Simulation summary

formula & symmetry & functional & result \\
\hline
KNb6S8 & P-3 & r2SCAN+rVV10 & volume of the unit cell 273.2 Å³; number of atoms in the cell 15 \\
Ni2Pt3 & P4132 & DFT (r2SCAN) & conventional cell volume 272.8 Å³; number of atoms in the cell 20 \\
LaBiO4 & Cmc21 & hybrid DFT (HSE06) & volume of the unit cell 357.1 Å³; number of atoms in the cell 24 \\
lonsdaleite-type tin & - & DFT (PBEsol) & unit cell volume 139.4 Å³; number of atoms in the cell 4 \\
orthorhombic perovskite cesium europium bromide & Pnma & DFT (r2SCAN) & volume of the conventional unit cell (Z = 4) 808.6 Å³; volume per atom 40.43 Å³ \\
CsNa3Hg & P21/m & DFT (r2SCAN) & cell volume 429.5 Å³; number of atoms in the cell 10 \\
zircon-type LuVO4 & I41/amd & DFT (r2SCAN) & volume of the unit cell 305.9 Å³; number of formula units Z 4; volume per atom 12.75 Å³ \\
CeThO4 & P-3m1 & r2SCAN+rVV10 & unit cell volume (36 atoms) 499.7 Å³ \\